Calculated properties

Task: estimate the HSE06+SOC result for electrons in BiInS2 [C2/c].
Answer: thermoelectric power (TEP) at 600 K with doping of 1e+21 per cubic centimetre 0 μV/K